Simulation summary

Compound; Symmetry; Functional; Volume of the conventional unit cell (Z = 2) [Å³]; Volume per atom [Å³]
AuBa₄LiC₂O₁₀; I4̄2m; DFT (r2SCAN); 523.1; 14.53